First-principles data

At the PET-OMat-S+D3(BJ) (machine-learned potential) level, Sc3Y2Al3N8 (Cm, No. 8) shows a conventional cell volume of 359.2 Å³ and a number of formula units Z of 2.
At the r2SCAN level, Sr2CuRuFe2Si4 (C222) shows a cell volume of 351.0 Å³, a number of atoms in the cell of 20 and a volume per atom of 17.55 Å³.
At the PBE level, pyrite FeS2 (Pa-3) shows a unit cell volume (12 atoms) of 159.0 Å³.
According to PBEsol, rock-salt PbSe (Fm-3m) has a volume of the unit cell (8 atoms) of 227.7 Å³.
According to HSE06, Ni2Au (I4/mmm) (remark: doubtful: it relaxed to a cell whose proportions differ from the given one's by over 8%) has a volume of the unit cell of 80.52 Å³ and a number of atoms in the cell of 6.
According to r2SCAN+rVV10, IrVO4 (P-421m, No. 113) has a unit cell volume (12 atoms) of 121.3 Å³.
According to WC, AgGaS2 (P3m1, No. 156) has a volume of the conventional unit cell (4 atoms) of 74.08 Å³.
At the r2SCAN level, Au3AgCu2 (P4/mmm, No. 123) shows a unit-cell volume (6 atoms) of 92.81 Å³.
At the PBE+U level, HgNi2O4 (Fd-3m, No. 227) shows a unit cell volume of 663.6 Å³ and a number of formula units Z of 8.
According to HSE06, Mg4P6Sb12S (I-43m, No. 217) has a unit-cell volume (46 atoms) of 1483 Å³.
According to r2SCAN, Ag5AsSe6 (C2/m, No. 12) has a unit cell volume of 503.3 Å³ and a number of formula units Z of 2.
According to r2SCANh, akermanite Ca2MgSi2O7 has a unit cell volume of 303.4 Å³, a number of formula units Z of 2 and a volume per atom of 12.64 Å³.